First-principles data

r2SCAN+SOC run on Nb6Mo5Al (C2/m), Sc substituting for Nb (next to 2 Al, 6 Mo and 6 Nb), 1 in 12 finished: density of states within about 0.4 eV of the Fermi level = 0.685 states/eV per atom
HSE06 run on cubic TaPt3 (#221), constrained to the TaRu3 lattice finished: calculated band gap = 0.00 eV